Computed values

| formula | space group | functional | result |
|---|---|---|---|
| MoNbZr | I4mm, no. 107 | r²SCAN | Zr-4d N(E_F) per eV per Zr atom 0.94; Nb-4d N(E_F) per eV per Nb atom 0.95; Mo-4d N(E_F) per eV per Mo atom 1.24 |
| IrMo4RuW2 | Pmmm, no. 47 | PBEsol | electronic density of states near the Fermi level (within about 0.2 eV) 1.090 states/eV per atom; VRH shear modulus G 123.9 GPa; modulus of elasticity (Hill average) 328.1 GPa; Voigt-Reuss-Hill Poisson ratio ν_VRH 0.324; v_L (polycrystal) 5.757 km s⁻¹; polycrystalline transverse sound velocity 2.940 km s⁻¹ |